compound  symmetry  case  theory  electron mobility at 600 K (AMSET) [cm²/(V s)]  electron mobility μe at 600 K along the second-highest-mobility axis (AMSET) [cm²/(V s)]  ratio of POP to total scattering rate for electrons in the pristine crystal at T = 600 K [%]  polar optical phonon scattering rate of electrons in the pure crystal at 600 K [per ps]  electron mobility at n = 10¹⁹ cm⁻³ and 600 K (AMSET) [cm²/(V s)]  electrical conductivity σ calculated with AMSET for 10¹⁹ cm⁻³ electron doping at 600 K [S/cm]
ScYTe3Se  #2  temperature: 600, bands: hse06, carriers: electrons, doping: 19  AMSET without the carriers' screening of phonons (r2SCAN's bands fitted to HSE06's, with spin-orbit coupling)  36  1  49  101.6  34  54